Within r2SCAN, Au₃Zn₂Al₂ [C2/m] is found to have a Fermi-level DOS projected onto Au 5d orbitals (per eV per Au atom) of 0.074, a Fermi-level DOS projected onto Zn 3d orbitals (per eV per Zn atom) of 0.007 and a Fermi-level DOS projected onto Al 3p orbitals (per eV per Al atom) of 0.37.
Within r²SCAN + spin-orbit coupling, holes in YGaI [P-3m1] (remark: The undoped crystal's own electrons and holes change the coefficient by 10 μV/K or more up to 10²¹ per cm³ at 300 K, up to 10²¹ at 600 K and up to 10²¹ at 900 K, and the second set's often at heavier doping and lower temperature too. Those values, of which some even have their sign reversed, hang on the overlap, and on giving electrons and holes the same relaxation time. r2SCAN can close a real gap. HSE06 gives these bands no gap) is found to have a largest ratio of power factor to scattering time at 300 K of 0.13 ×10¹⁰ W/(m K² s).
Li₈Ti₄O₁₁ [P1] was studied in HSE06, where its calculated band gap E_g equals 1.4 eV.
KSbB₂O₆ [Cc] (gap: HSE06, wavelength: 589, thickness: 500) was studied in r²SCAN with independent particles and HSE06's gap, where its polarization anisotropy of the absorption onset equals 0.40 eV, its optical absorption coefficient α at 589 nm equals 0.00 per μm, its theoretical maximum solar cell efficiency for a film 500 nm thick equals 0.0 %, its ε_∞ (IPA) equals 2.77 and its V_d equals 55.8.